Simulation summary

Na2LaScSeS3 in Pm, +2% biaxial strain in the (010) plane; vdW-DF3-opt2; strain energy per atom 5.064 meV/atom; mean in-plane stress σ∥ (positive = tensile) 1.739 GPa